Calculations on FrHMnO$_{10}$P$_3$ (C2, no. 5) with r2SCAN+U yield a hole effective mass along [010] of 3.5 mₑ and a hole effective mass along a of 3.5 mₑ.
With r2SCAN+U+rVV10, we obtain for Br$_6$Li$_2$SnV (R3, no. 146) a m$_h$ (∥ ab) of 5.8 mₑ and a hole effective mass along c of 22 mₑ.
Calculations on Br$_6$CaTlV (C2/c, no. 15) with r2SCAN+U+rVV10 yield a hole effective mass at 14 degrees from the direction perpendicular to the ab plane of 0.72 mₑ, a m$_h$* (14° from a) of 0.74 mₑ and a hole effective mass along [010] of 0.99 mₑ.
Calculations on LiO$_6$Si$_2$Ti pyroxene with r2SCAN+U yield a valence-band hole effective mass at an angle of 2° to c of 9.1 mₑ and a hole effective mass along [010] of 15 mₑ.
With r2SCAN+rVV10, we obtain for CaCl$_6$PbSr (P4$_2$nm, no. 102) a m$_h$ (∥ ab) of 1.4 mₑ.
With r2SCAN, we obtain for sodium dichromate(VI) (P-1, no. 2) a m$_h$* (6° from a) of 8.1 mₑ and a hole effective mass at 11 degrees from the direction perpendicular to the ab plane of 16 mₑ.
With r2SCAN, we obtain for CaF$_9$K$_3$Zn$_2$ (P-3m1, no. 164) a m$_h$ (∥ ab) of 3.1 mₑ and a hole effective mass along c of 3.8 mₑ.
With r2SCAN+rVV10, we obtain for Br$_2$CdS$_2$Sn$_2$ (C2/m, no. 12) a m$_h$* (13° from a) of 1.0 mₑ, a hole effective mass along [010] of 1.4 mₑ and a hole effective mass at 13 degrees from the direction perpendicular to the ab plane of 2.9 mₑ.
With r2SCAN+rVV10, we obtain for C6H14Mo2N2O8S4Zn (P21) a hole effective mass along [010] of 31 mₑ.
With r2SCAN+rVV10, we obtain for Br$_5$Cs$_3$Cu$_2$ (Pnma, no. 62) a hole effective mass along [010] of 28 mₑ and a hole effective mass along a of 47 mₑ.
Calculations on Cs2SiTe4 (C2/m) with r2SCAN+rVV10 yield a hole effective mass along [010] of 0.34 mₑ, a valence-band hole effective mass at an angle of 17° to c of 2.4 mₑ and an effective mass of holes at 17° to the bc-plane normal of 7.7 mₑ.
With r2SCAN, we obtain for YAl$_2$CmO$_6$ (Imm2, no. 44) a hole effective mass along a of 1.4 mₑ, a hole effective mass along c of 1.8 mₑ and a hole effective mass along [010] of 1.9 mₑ.
Calculations on CH$_7$N$_5$O$_3$ (P-1, no. 2) with r2SCAN+rVV10 yield a hole effective mass at 10° from [101] of 13 mₑ, a hole effective mass at 14° from [011] of 21 mₑ and a hole effective mass at 12° from [110] of 32 mₑ.
Calculations on CrGeS$_3$Tl (P2$_1$/m, no. 11) with r2SCAN yield a hole effective mass along [010] of 0.31 mₑ, a m$_h$* (17° from a) of 0.59 mₑ and a hole effective mass at 17 degrees from the direction perpendicular to the ab plane of 2.7 mₑ.
With r2SCAN+rVV10, we obtain for Pu2Br3F2 (C2/m) a hole effective mass at 19° from [101] of 16 mₑ.
Calculations on K$_2$Se$_4$TiZn (I-4, no. 82) with r2SCAN+rVV10 yield a m$_h$ (∥ ab) of 1.8 mₑ and a hole effective mass along c of 2.5 mₑ.
With r2SCAN+rVV10, we obtain for PoCl3F (C2/m) a hole effective mass along [010] of 2.0 mₑ and a hole effective mass along a of 5.0 mₑ.
Calculations on Al$_2$O$_{14}$P$_4$Sr (P-1, no. 2) with r2SCAN yield a m$_h$* (6° from a) of 3.0 mₑ, a hole effective mass at 6° from [01−1] of 12 mₑ and a hole effective mass at 10° from [011] of 30 mₑ.
Calculations on CdF$_2$·H$_2$O (Cmc2$_1$, no. 36) with r2SCAN+rVV10 yield a hole effective mass along c of 2.3 mₑ, a hole effective mass along a of 7.0 mₑ and a hole effective mass along [010] of 10 mₑ.
Calculations on C$_{16}$H$_{17}$NO$_4$SZn (P2$_1$, no. 4) with r2SCAN+rVV10 yield a valence-band hole effective mass at an angle of 6° to c of 9.2 mₑ and a hole effective mass along [010] of 28 mₑ.
With r2SCAN, we obtain for OsPtSb$_2$Ti$_2$ (I-42d, no. 122) a m$_h$ (∥ ab) of 1.0 mₑ and a hole effective mass along c of 1.1 mₑ.
With r2SCAN, we obtain for FeH$_7$Li$_3$ (Cm, no. 8) a hole effective mass at 7 degrees from the direction perpendicular to the ab plane of 7.2 mₑ, a m$_h$* (7° from a) of 21 mₑ and a hole effective mass along [010] of 23 mₑ.
Calculations on AsCoO$_6$V (P-31c, no. 163) with r2SCAN+U yield a m$_h$ (∥ ab) of 3.7 mₑ and a hole effective mass along c of 28 mₑ.
Calculations on BaO$_6$SbTa (P-31c, no. 163) with r2SCAN yield a m$_h$ (∥ ab) of 3.2 mₑ and a hole effective mass along c of 2.2 mₑ.
Calculations on F$_{10}$K$_4$Ni$_3$ (I4/mmm, no. 139) with r2SCAN+U yield a m$_h$ (∥ ab) of 32 mₑ.
Calculations on Cs6Te2Se (Immm) with r2SCAN+rVV10 yield a hole effective mass along [010] of 2.5 mₑ, a hole effective mass along a of 3.5 mₑ and a hole effective mass along c of 3.9 mₑ.
With r2SCAN+U+rVV10, we obtain for Cl$_6$GeMnSn (P-31c, no. 163) a m$_h$ (∥ ab) of 0.74 mₑ and a hole effective mass along c of 0.79 mₑ.
Calculations on Ca$_8$H$_2$OSb$_4$ (I4/mmm, no. 139) with r2SCAN yield a m$_h$ (∥ ab) of 1.1 mₑ and a hole effective mass along c of 0.23 mₑ.
Calculations on InSe$_3$Si (P-31m, no. 162) with r2SCAN+rVV10 yield a m$_h$ (∥ ab) of 1.6 mₑ and a hole effective mass along c of 0.48 mₑ.
With r2SCAN+rVV10, we obtain for Ac$_2$K$_3$NdTe$_6$ (C2/m, no. 12) a hole effective mass at 23° from [101] of 0.61 mₑ, a hole effective mass along [010] of 0.62 mₑ and a hole effective mass at 19° from [10−1] of 2.1 mₑ.
Calculations on NbS$_4$SrTl (P2$_1$/m, no. 11) with r2SCAN+rVV10 yield a hole effective mass along [010] of 0.57 mₑ, a hole effective mass at 12° from [10−1] of 3.5 mₑ and an effective mass of holes at 20° to the bc-plane normal of 7.9 mₑ.